Calculations on Al₄Ni₂PtW in R3m, #160 with r2SCAN meta-GGA yield a volume of the conventional unit cell (hexagonal axes) of 319.1 Å³ and a number of formula units Z of 3. With r2SCAN meta-GGA, we obtain for C₄Hf₃Mo in Cmmm, #65 a volume of the conventional unit cell (16 atoms) of 189.4 Å³. With r2SCAN meta-GGA, we obtain for Pt₄Y in Imma, #74 a unit cell volume of 342.8 Å³ and a number of formula units Z of 4. With MACE-MPA-0+D3(BJ) (machine-learned potential), we obtain for Be₃CdHgSe₅ in Imm2, #44 a cell volume V of 421.5 Å³ and a number of formula units Z of 2. With DFT-LDA, we obtain for ordered Sc₀.₅In₀.₅N in R3̄m, #166 a unit cell volume (hexagonal axes) of 139.1 Å³, a number of atoms in the cell of 12 and a volume per atom of 11.59 Å³. Calculations on 2H-CuO₂Sc in P6₃/mmc, #194 with WC yield a volume of the unit cell (8 atoms) of 100.7 Å³ and a volume per atom of 12.58 Å³. Calculations on β-Si3N4 in P63/m with PET-OMat-S (machine-learned potential) yield a volume of the unit cell of 148.6 Å³, a number of atoms in the cell of 14 and a volume per atom of 10.62 Å³. Calculations on Al₂GaN₄Y in Pm, #6 with DFT (PBEsol) yield a unit cell volume of 99.01 Å³ and a number of atoms in the cell of 8. With r2SCAN+U, we obtain for trirutile Fe₂O₆Te a conventional cell volume of 194.6 Å³ and a number of atoms in the cell of 18. Calculations on Ba₄HfO₁₂Ti₃ in I4mm, #107 with r2SCAN+rVV10 yield a volume of the conventional unit cell (40 atoms) of 526.4 Å³. Calculations on SiTe in Cmc2₁, #36 with r2SCAN+rVV10 yield a conventional cell volume of 229.4 Å³ and a number of atoms in the cell of 8. Calculations on InCuS in Cmme with DFT (PBE) yield a cell volume of 343.8 Å³ and a number of formula units Z of 4. With r2SCAN meta-GGA, we obtain for CaSc3Ag4 in P4/mmm a unit cell volume of 167.6 Å³ and a number of formula units Z of 1. Calculations on AsO₂ in P2₁, #4 with rVV10 yield a cell volume (24 atoms) of 347.9 Å³. Calculations on CoRuV₂ in P4/mmm, #123 with PET-OMat-S (machine-learned potential) yield a cell volume (Z = 1) of 51.70 Å³. Calculations on Al₅Si in Cmmm, #65 with r2SCAN meta-GGA yield a unit cell volume of 186.0 Å³ and a number of atoms in the cell of 12.